Computed values

monoclinic BaBeSiO4 in Cm, holes; r2SCAN+SOC; thermoelectric power at 600 K and a carrier density of 1e+18 cm⁻³ 765 μV K⁻¹; thermoelectric power at 600 K and a carrier density of 1e+19 cm⁻³ 566 μV K⁻¹; thermoelectric power at 600 K and a carrier density of 1e+20 cm⁻³ 369 μV K⁻¹; thermoelectric power at 600 K and a carrier density of 1e+21 cm⁻³ 178 μV K⁻¹